Formula & Space group & Method & Result \\
\hline
α-LiVO(PO₄) & - & HSE06 & calculated least direct gap 3.22 eV \\
CuHg₂BSe₄ & I-4, tetragonal & HSE06 & calculated least direct gap 0.71 eV; calculated band gap with spin-orbit coupling 0.62 eV \\
C₄H₂N₄S₄ & C2/c, monoclinic & HSE06 & calculated least direct gap 4.35 eV; calculated band gap with spin-orbit coupling 4.33 eV \\
YbPo & Fm-3m, cubic & HSE06 & calculated least direct gap 1.62 eV \\
Rb3BaAc2O6 & C2/m & HSE06 & calculated least direct gap 0.15 eV \\
WSiO5 & Cc & HSE06 & calculated least direct gap 4.60 eV; calculated band gap with spin-orbit coupling 4.52 eV \\
YF₃ & P-3c1, trigonal & HSE06 & calculated least direct gap 10.02 eV \\
BaPoO₃ & Pnma, orthorhombic & HSE06 & calculated least direct gap 0.45 eV; calculated band gap with spin-orbit coupling 1.04 eV \\